Calculated properties

Crystal & Symmetry & Case & Functional & Remark & Result \\
\hline
La₂GeO₂S₃ & Pnma, #62 & - & r2SCAN & - & conduction-band effective mass 1.50 mₑ \\
CaPdP₂O₇ & Imma, #74 & Pd antisite on the Ca site & r²SCAN with HSE06 band edges & further charges may be stable & no-phonon line energy for hole trapping by the defect in charge state -1 1.46 eV; reorganization energy for hole capture by the q = -1 defect 0.34 eV; avg. phonon energy (h⁺ capture at q = -1) 72 meV; lower bound on the Huang–Rhys factor S for hole capture in charge state -1 4.7; classical NMP hole-capture barrier (initial charge state -1) 0.93 eV; free-to-bound emission peak (radiative hole capture, initial q = -1) 1.12 eV \\